Calculated properties

[PBEsol] PZT 50/50 (Pb2ZrTiO6) (Pmm2): unit cell volume (10 atoms) = 135.8 Å³
[PBEsol] Ga2PAs (Cmm2): unit cell volume (32 atoms) = 682.1 Å³
[r²SCAN] Pd5GeAs (P4/mmm): volume of the conventional unit cell (Z = 1) = 108.8 Å³
[PET-OMat-S (machine-learned potential)] intermetallic Fe2Co3Pt3 (P4mm): unit cell volume (Z = 1) = 104.1 Å³, volume per atom = 13.01 Å³
[r²SCAN] La2ScInO6 (lanthanum scandium indium oxide) (P21/c): unit-cell volume (Z = 2) = 274.0 Å³
[PET-OMat-S (machine-learned potential)] cubic cesium lead bromide: volume of the conventional unit cell = 216.7 Å³, number of atoms in the cell = 5
[SevenNet-0 (machine-learned potential)] MgCdZnO3 (magnesium cadmium zinc oxide) (P3m1): cell volume = 66.85 Å³, number of atoms in the cell = 6
[r²SCAN] CoPd5Si2 (P-4): volume of the conventional unit cell (Z = 4) = 448.3 Å³, volume per atom = 14.01 Å³
[MACE-MPA-0 (machine-learned potential)] intermetallic Hf2RuNi (P4/mmm): cell volume (Z = 1) = 66.60 Å³
[PBEsol] Ba2TiSnO6 (barium titanium tin oxide) (Fm-3m): cell volume (Z = 4) = 534.7 Å³, volume per atom = 13.37 Å³
[PBEsol] GaAlPAs (Pmm2): cell volume = 85.95 Å³, number of formula units Z = 1
[r²SCAN] Rb2CaPbBr6 (rubidium calcium lead bromide) (Fm-3m): volume of the unit cell (40 atoms) = 1569 Å³, volume per atom = 39.22 Å³
[r²SCAN] intermetallic MnFe2Au (Fm-3m): unit cell volume (16 atoms) = 228.3 Å³
[PW91] Mn6IrPd (P-6m2) (remark: doubtful): cell volume V (8 atoms) = 94.33 Å³
[r²SCAN] intermetallic MgZrCu2 (Fm-3m): volume of the conventional unit cell = 255.7 Å³, number of formula units Z = 4
[SevenNet-0 (machine-learned potential)] platinum (Pt) (Fm-3m): unit-cell volume (4 atoms) = 63.00 Å³
[r²SCAN] Rb2MnSe2 (rubidium manganese selenide) (Ibam): volume of the conventional unit cell (Z = 4) = 660.6 Å³, volume per atom = 33.03 Å³
[PBE] CaGe (Cmcm): unit cell volume = 201.9 Å³, number of atoms in the cell = 8, volume per atom = 25.24 Å³
[PET-MAD-S 1.6 (machine-learned potential)] In2GaNAs2 (P3m1): unit-cell volume = 131.4 Å³, number of formula units Z = 1
[r²SCAN] Nb2VB6 (P6/mmm): conventional cell volume (Z = 1) = 78.66 Å³
[MACE-MPA-0 (machine-learned potential)] SrCaAu2Ga2 (P-3m1): volume of the unit cell (6 atoms) = 143.7 Å³
[rev-vdW-DF2] Mn2SbBr (R3m): unit-cell volume (hexagonal axes) = 269.6 Å³, number of atoms in the cell = 12
[r2SCAN+D3(BJ)] SbAsO2F2 (P1): volume of the unit cell (6 atoms) = 99.34 Å³, volume per atom = 16.56 Å³
[PET-OMat-S (machine-learned potential)] Mn3Fe5 (R32): cell volume V (hexagonal axes) = 270.5 Å³, number of formula units Z = 3